Simulation summary

1. HgY (Pm3̄m): PBEsol unit cell volume (Z = 1) 49.31 Å³
2. PdAu₂In (P4/mmm): r²SCAN unit cell volume 69.98 Å³, number of formula units Z 1
3. Ni2CoAl3 (P4/mmm): WC unit cell volume 69.94 Å³, number of formula units Z 1
4. bcc columbium: r²SCAN unit cell volume 36.09 Å³, number of atoms in the cell 2